DFT results

PBEsol run on orthorhombic AlGa₄Sb₃As₂ (space group Imm2, #44) finished: volume of the conventional unit cell (20 atoms) = 524.4 Å³
PBEsol run on Ge (space group P63/mmc) finished: unit cell volume = 73.97 Å³, number of atoms in the cell = 4, volume per atom = 18.49 Å³
r²SCAN+SOC run on tetragonal ZrScSi₂As₂ (space group P4mm, #99) finished: cell volume V = 109.6 Å³, number of formula units Z = 1, volume per atom = 18.26 Å³
r²SCAN run on KScTi2O6 (space group Amm2) finished: unit cell volume = 236.9 Å³, number of atoms in the cell = 20